Simulation summary

Within rev-vdW-DF2, InOCl [Pmmn] is found to have a magnetic moment of 0.00 μB per formula unit.